Simulation summary

compound	symmetry	method	formation energy per atom [eV atom⁻¹]
AgPS	Pnma, orthorhombic	PBEsol	-0.1